Computed values

At the PBEsol level, TaNb (#221) shows a logarithmic average phonon frequency ω_log with spin-orbit coupling of 13.4 meV, a London penetration depth λ_L in the clean limit, including SOC of 32 nm, a ξ_0 (clean limit, with SOC) of 35 nm, a relative spread of the superconducting gap Δ_k across the Fermi surface with spin–orbit coupling (SOC) of 22 % and a λ × mean-squared phonon energy with spin-orbit interaction of 274 meV².